Calculated properties

When Cu2Au3Zn [Cmmm] is calculated with r2SCAN, the free-carrier plasma energy without interband screening is 8.53 eV, the negative of the ratio of the real to the imaginary part of the permittivity at 633 nm is 4.0, the percentage of solar radiation absorbed by an opaque slab is 17 %, the daylight transmittance of a 10 nm film is 51 %, the hyperbolic bandwidth is 0.00 eV and the ⟨ε2^inter⟩ (800–2500 nm) is 10. When ordered BeCd0.5Zn0.5Te2 [P3m1] is calculated with r2SCAN, the lowest ω_opt(Γ) (< 0 if imaginary) is 29.38 1/cm. When Co2MnNZn [P4/mmm] is calculated with r2SCAN, the total magnetic moment per atom is 1.18 μB per atom. We ran r2SCAN on AuCu5Sc6 [Cmmm] and found that its dNN(Sc–Cu) is 2.76 Å and its dNN(Sc–Au) is 2.85 Å. When IrLaO3 [Pnma] (T/K = 600) is calculated with r2SCAN, the frequency at 50% cumulative lattice thermal conductivity is 62 1/cm and the frequency at 90% cumulative lattice thermal conductivity is 180 1/cm. When ordered Cs0.5K0.5SnSb [P3m1] is calculated with r²SCAN+rVV10, the CBM effective mass is 0.14 m0. When Cl6CuRbSc [C2] is calculated with HSE06, the maximum absolute local magnetic moment on Cu (atomic-sphere integration) is 0.67 μB. We ran r2SCAN on AuGa2Mg2 [C2/m] and found that its heat of formation is -0.32 eV atom⁻¹. When K4SbSe8Y3 [R-3m] is calculated with r²SCAN+rVV10, the electric field gradient Vzz at Y is 1.40 ×10²¹ V/m², the ηQ(Y) is 0.25, the electric field gradient Vzz at Sb is -2.53 ×10²¹ V/m², the ηQ(Sb) is 0.00, the modulus of the antimony nuclear quadrupole coupling e²Qq/h is 33.2 MHz and the highest nuclear quadrupole resonance frequency of antimony is 9.96 MHz. When the As2O4Sr(60-1) surface [C2] (terminated by As (out of SrAsO), with O, AsO, O, SrAsO, O, AsO, O, SrO (out of SrAsO) and SrAsO beneath, from the bulk band edges) is calculated with r²SCAN+rVV10, the E_vac − E_VBM is 6.25 eV. When electrons in ErPPd [Pnma] is calculated with r²SCAN + SOC (remark: The undoped crystal's own electrons and holes change the coefficient by 10 μV/K or more up to 10²⁰ per cm³ at 300 K, up to 10²⁰ at 600 K and up to 10²⁰ at 900 K, and the second set's often at heavier doping and lower temperature too. Those values hang on the overlap, and on giving electrons and holes the same relaxation time. r2SCAN can close a real gap. In the DFT code and without spin-orbit coupling, HSE06 gives these bands no gap), the absolute Seebeck coefficient S(T = 900 K) at doping level N = 1e+18 cm⁻³ is -35 μV/K, the absolute Seebeck coefficient S(T = 900 K) at doping level N = 1e+19 cm⁻³ is -40 μV/K, the absolute Seebeck coefficient S(T = 900 K) at doping level N = 1e+20 cm⁻³ is -88 μV/K and the absolute Seebeck coefficient S(T = 900 K) at doping level N = 1e+21 cm⁻³ is -107 μV/K. When BiCSc4Sn [Cmcm] is calculated with r2SCAN, the color coordinate L* is 72, the a* value is 2, the b* is 3 and the CIELAB chroma C* is 3. We ran r2SCAN on Fe3Hf2Ti [P4/mmm] and found that its Re(ε) at 633 nm is 12 and its imaginary part of the dielectric constant at a wavelength of 633 nm is 22. We ran r²SCAN+rVV10 on Pb2Pd6Sc [P-62m] and found that its DOS within ~0.4 eV of EF is 0.306 states/eV per atom. We ran HSE06+D3(BJ) on C5H5NO3 [P-1] (remark: doubtful) and found that its mh* (harmonic average over directions) is 4.716 m0. We ran r2SCAN on Al4IrLa [Pmma] and found that its plasma energy is 2.27 eV, its root-mean-square Fermi velocity is 4.89 ×10⁵ m/s, its ρλ is 49.9 ×10⁻¹⁶ Ω m², its lowest Drude plasma frequency is 2.19 eV, its max. plasma freq. is 2.40 eV and its ρλ product along the best axis is 45.4 ×10⁻¹⁶ Ω m².